Simulation summary

pyrochlore Nd2Pt2O7 | DFT-r2SCAN | unit cell volume: 1133 Å³ | number of atoms in the cell: 88
C14 HfAl2 in P6_3/mmc | rev-vdW-DF2 | volume of the conventional unit cell: 205.3 Å³ | number of atoms in the cell: 12 | volume per atom: 17.11 Å³